DFT results

| formula | symmetry | theory | αs (opaque sample) [%] | fraction of daylight transmitted by a 10-nm-thick film [%] | energy width ΔE of the hyperbolic window [eV] | mean imaginary part of the interband dielectric function from 800 to 2500 nm |
|---|---|---|---|---|---|---|
| ZrNiGe | Pnma | r²SCAN | 47 | 24 | 0.00 | 35 |
| CuPS | Pnma | r²SCAN | 66 | 48 | 0.00 | 2.2 |